Q: What does MACE-MPA-0 (machine-learned potential) give for PdAu7 (Fm-3m)?
A: The volume of the unit cell is 566.1 Å³ and the number of formula units Z is 4.

Q: What does DFT (r2SCAN) give for Na6Si2O7 (C2)?
A: The volume of the unit cell (Z = 2) is 380.1 Å³.

Task: estimate the DFT (r2SCAN) result for cubic SnP.
Answer: volume of the unit cell 171.4 Å³ and number of formula units Z 4

Task: estimate the r2SCAN+rVV10 result for ZrSi2-type HfSi2.
Answer: volume of the unit cell 192.8 Å³, number of atoms in the cell 12 and volume per atom 16.07 Å³

Q: What does rev-vdW-DF2 give for MgAl2SnO6 (P-3m1)?
A: The volume of the unit cell (10 atoms) is 113.2 Å³.

Q: What does mBEEF give for B5N3As2 (Imm2)?
A: The volume of the unit cell (20 atoms) is 172.5 Å³.

Q: What does DFT (r2SCAN) give for HfNb3C2N2 (P-6m2)?
A: The volume of the unit cell is 89.34 Å³ and the number of atoms in the cell is 8.

Task: estimate the DFT (r2SCAN) result for Sc2AgAl (Cmcm).
Answer: volume of the unit cell (Z = 4) 316.2 Å³ and volume per atom 19.76 Å³

Task: estimate the DFT-LDA result for chalcopyrite AgAlSe2.
Answer: volume of the unit cell (16 atoms) 380.6 Å³

Task: estimate the DFT (PBEsol) result for Ti2Nb2C3As (P6_3/mmc).
Answer: volume of the unit cell (16 atoms) 190.6 Å³ and volume per atom 11.91 Å³

Q: What does DFT (r2SCAN) give for vacancy-ordered double perovskite K2SnCl6 (Fm-3m)?
A: The volume of the unit cell is 1001 Å³ and the number of formula units Z is 4.

Q: What does DFT (r2SCAN) give for Si41C39 (Cm)?
A: The volume of the unit cell is 1686 Å³ and the number of atoms in the cell is 160.

Task: estimate the SevenNet-0 (machine-learned potential) result for Zr3Mn2Pd (P4/mmm).
Answer: volume of the unit cell 102.4 Å³ and number of atoms in the cell 6

Q: What does vdW-DF3-opt1 give for Hf2MoPd (P4/mmm)?
A: The volume of the unit cell (4 atoms) is 70.64 Å³.

Task: estimate the DFT (r2SCAN) result for FeCoHfSi2 (I-4m2).
Answer: volume of the unit cell 132.1 Å³ and number of atoms in the cell 10

Task: estimate the DFT-LDA result for MgSiO3 (P2_1/m).
Answer: volume of the unit cell (10 atoms) 107.8 Å³

Q: What does DFT (r2SCAN) give for Ti2MoP2 (P4/mbm)?
A: The volume of the unit cell is 141.0 Å³, the number of formula units Z is 2 and the volume per atom is 14.10 Å³.

Q: What does DFT (PBEsol) give for Mo3MnGa2C2 (P3m1)?
A: The volume of the unit cell (Z = 1) is 99.51 Å³.

Task: estimate the DFT (r2SCAN) result for SrZn2Si2 (I4/mmm).
Answer: volume of the unit cell (10 atoms) 190.1 Å³

Q: What does DFT (r2SCAN) give for MnFeSi2 (P21)?
A: The volume of the unit cell (Z = 2) is 90.80 Å³.

Q: What does r2SCAN+rVV10 give for MgCoS2 (Pna21)?
A: The volume of the unit cell is 325.0 Å³ and the number of atoms in the cell is 16.

Q: What does DFT (r2SCAN) give for Li2BC (P-6m2)?
A: The volume of the unit cell is 80.08 Å³, the number of formula units Z is 2 and the volume per atom is 10.01 Å³.

Q: What does rigid-ion Morse (force field) give for SrBaO2 (I4_1/amd)?
A: The volume of the unit cell is 302.9 Å³ and the number of formula units Z is 4.

Task: estimate the DFT (r2SCAN) result for AgBiCdSe3 (P3m1).
Answer: volume of the unit cell (Z = 1) 146.8 Å³